Computed values

At the SevenNet-0 (machine-learned potential) level, Ba$_4$HfZrNb$_2$O$_{12}$ (space group P4/mmm) shows a cell volume of 295.5 Å³ and a number of formula units Z of 1.
At the vdW-DF-C09 level, CuNbO$_3$ (space group R$\bar{3}$c) shows a cell volume (hexagonal axes, Z = 6) of 330.1 Å³ and a volume per atom of 11.00 Å³.
At the DFT-PBEsol level, CaFeCoC$_2$ (space group I$\bar{4}$m2) shows a cell volume (Z = 2) of 112.7 Å³.
At the DFT-r2SCAN level, Rh2HfSn (space group I4/mmm) shows a cell volume (Z = 2) of 133.4 Å³ and a volume per atom of 16.68 Å³.
According to PET-MAD-S 1.6 (machine-learned potential), anatase HfO$_2$ has a cell volume of 168.6 Å³, a number of atoms in the cell of 12 and a volume per atom of 14.05 Å³.
According to DFT-PBEsol, HfNiSiAs (space group P4/nmm) has a cell volume (Z = 2) of 120.2 Å³.
According to rVV10, C$_{12}$H$_6$N$_2$O$_2$S$_2$ (space group P2$_1$/c) has a cell volume (48 atoms) of 539.9 Å³ and a volume per atom of 11.25 Å³.
According to MACE-MPA-0 (machine-learned potential), BaHfP$_2$O$_8$ (space group C2/m) has a cell volume of 372.8 Å³ and a number of atoms in the cell of 24.
According to DFT-HSE06, Na$_2$CaZnF$_6$ (space group Fm$\bar{3}$m) has a cell volume of 592.0 Å³ and a number of atoms in the cell of 40.
According to WC, Heusler InLaAg$_2$ has a cell volume (Z = 4) of 360.3 Å³ and a volume per atom of 22.52 Å³.
At the DFT-PBEsol level, Li2HfO3 (space group C2/m) shows a cell volume of 241.3 Å³ and a number of atoms in the cell of 24.
At the DFT-r2SCAN level, Sc3H2S2 (space group R-3m) shows a cell volume (hexagonal axes, Z = 3) of 295.7 Å³.